When Bi4Ti3O12 (space group I-43d) is calculated with r2SCAN, the unit cell volume is 1258 Å³ and the number of atoms in the cell is 76. We ran r2SCAN on In2Al8P5Sb5 (space group Cm) and found that its unit cell volume (40 atoms) is 1023 Å³ and its volume per atom is 25.58 Å³.